{"formula": "rhombohedral Al3PdZr2", "sg": "No. 166", "case": "+3% uniaxial strain along [1-100]", "xc": "DFT (r2SCAN)", "lowest zone-center optical phonon frequency (negative if imaginary) [cm^-1]": 113.6}
{"formula": "rhombohedral SnZnO3", "sg": "No. 167", "xc": "r2SCAN+SOC", "spin splitting ΔE_VB [meV]": 0.00, "spin-splitting coefficient α_VB [eV Å]": 0.00, "SOC-induced conduction-band spin splitting [meV]": 0.00, "linear spin-splitting coefficient of the conduction band [eV Å]": 0.00}
{"formula": "monoclinic Hg3SbI3", "sg": "No. 6", "xc": "r2SCAN+rVV10 shifted to the HSE06 gap", "calculated excess of the optical onset over the energy gap [eV]": 0.01, "direct absorption onset at α = 10 μm⁻¹ [eV]": 1.73, "α_direct at λ = 589 nm [per μm]": 15, "ideal solar cell efficiency η (thickness L = 0.5 μm, direct absorption) [%]": 31.8}
{"formula": "hexagonal CmHPo", "sg": "No. 187", "xc": "DFT (r2SCAN)", "Cm–H nearest-neighbor distance [Å]": 2.39, "nearest-neighbour H–Po distance [Å]": 3.26}
{"formula": "trigonal InGa5P2Bi4", "sg": "No. 156", "xc": "DFT (r2SCAN)", "volume [Å3/atom]": 28.8}
{"formula": "tetragonal SnPb2CaTe4", "sg": "No. 123", "xc": "r2SCAN+rVV10", "E_f [eV atom⁻¹]": -0.79}
{"formula": "orthorhombic Sc4ON", "sg": "No. 74", "xc": "DFT (r2SCAN)", "electric field gradient (EFG) V_zz at oxygen nuclei [×10²¹ V/m²]": 0.39, "asymmetry parameter η of the O EFG tensor": 0.49, "magnitude of C_Q(O) [MHz]": 0.244, "highest pure quadrupole resonance frequency of oxygen [MHz]": 0.070, "electric field gradient (EFG) V_zz at nitrogen nuclei [×10²¹ V/m²]": -0.37, "asymmetry parameter η of the N EFG tensor": 0.11}
{"formula": "tetragonal CuPd3Sr2As4", "sg": "No. 115", "xc": "DFT (r2SCAN)", "orbital-resolved DOS at E_F for Sr 4d (eV⁻¹ per Sr atom)": 0.23, "orbital-resolved DOS at E_F for Pd 4d (eV⁻¹ per Pd atom)": 0.30, "orbital-resolved DOS at E_F for Cu 3d (eV⁻¹ per Cu atom)": 0.16, "orbital-resolved DOS at E_F for As 4s (eV⁻¹ per As atom)": 0.040, "orbital-resolved DOS at E_F for As 4p (eV⁻¹ per As atom)": 0.44}
{"formula": "CuZn2InSe4", "sg": "I-42m", "case": "In on Zn's site", "xc": "r2SCAN with HSE06 band edges", "(+/0) charge transition level above the VBM [eV]": 1.42, "(+/0) charge transition level below the CBM [eV]": 0.01}
{"formula": "orthorhombic Cu2SrO4", "sg": "No. 57", "case": "(100) face, slab: large", "xc": "the study of adsorption in HSE06 (starting from r2SCAN's structures)", "remark": "at this coverage", "E_ads of OH (HSE06) [eV]": 2.17}
{"formula": "TiNi4As2", "sg": "P42/mnm", "xc": "DFT (r2SCAN)", "average Bader charge of Ti [e]": 1.47, "average Bader charge of Ni [e]": -0.05, "average Bader charge of As [e]": -0.64}
{"formula": "tetragonal Ga2GeSe", "sg": "No. 122", "case": "Se_i center", "xc": "hybrid DFT (HSE06)", "(2+/0) charge transition level above the VBM [eV]": 0.33, "(2+/0) charge transition level below the CBM [eV]": 0.87}
{"formula": "tetragonal LaCuOSe(101)/trigonal Pr2O2S(01-11) heterojunction", "xc": "r2SCAN+rVV10 with HSE06 band edges", "remark": "4f levels left out", "valence band offset E_v(LaCuOSe) − E_v(Pr2O2S) [eV]": 1.26, "conduction band offset E_c(LaCuOSe) − E_c(Pr2O2S) [eV]": 0.01}
{"formula": "hexagonal Cr5P3", "sg": "No. 193", "xc": "DFT (r2SCAN)", "E_f [eV atom⁻¹]": -0.34}
{"formula": "CaLaTiWO6", "sg": "Pc", "xc": "r2SCAN+U", "largest atomic magnetic moment [μB]": 1.35, "μ_0M_s [T]": 0.00, "ferromagnetic stabilization energy relative to the lowest competing magnetic order [meV per magnetic atom]": -31}
{"formula": "monoclinic VNbSn2O8F2", "sg": "No. 8", "xc": "hybrid DFT (HSE06)", "calculated smallest direct gap [eV]": 4.970}
{"formula": "rhombohedral Ga4IrRh2Sr", "sg": "No. 166", "xc": "DFT (r2SCAN)", "average Bader volume of Sr [Å³]": 20.3, "average Bader volume of Rh [Å³]": 20.7, "average Bader volume of Ir [Å³]": 18.2, "average Bader volume of Ga [Å³]": 15.7}
{"formula": "hexagonal PrBr3", "sg": "No. 176", "case": "at 600 K", "xc": "r2SCAN+rVV10", "phonon frequency at 50% of cumulative κ_lat (grain size 100 nm) [cm^-1]": 49, "phonon frequency at 90% of cumulative κ_lat (grain size 100 nm) [cm^-1]": 124}
{"formula": "Ba2AlSbO6", "sg": "Fm-3m", "case": "on the lattice of Sr2AlSbO6", "xc": "PBE0@PBE", "calculated smallest direct gap [eV]": 4.810}
{"formula": "rhombohedral WCs3O3F3", "sg": "No. 146", "xc": "CHGNet 0.3.0 (machine-learned potential)", "lowest zone-center optical phonon frequency (negative if imaginary) [cm^-1]": 19.58}
{"formula": "trigonal PuLi2Cs3Br9", "sg": "No. 164", "xc": "r2SCAN+rVV10", "m_e* [m0]": 30.00}
{"formula": "tetragonal V2Ba3O7", "sg": "No. 139", "xc": "DFT (r2SCAN)", "density ρ [g/cc]": 6.29, "E_hull (compound itself excluded from the hull) [meV/atom]": 56, "cohesive energy [eV atom⁻¹]": 5.90}
{"formula": "C14 Laves phase Co2Ta", "case": "(10-10) face, terminated by Ta2Co over 2 Co", "xc": "DFT (r2SCAN)", "Δz of surface Ta (positive away from the slab center) [Å]": -0.17, "Δz of surface Co (positive away from the slab center) [Å]": 0.01}
{"formula": "tetragonal Rh3Nb2Mg", "sg": "No. 123", "xc": "optB88-vdW", "DOS within ~0.2 eV of E_F [states/eV per atom]": 0.920}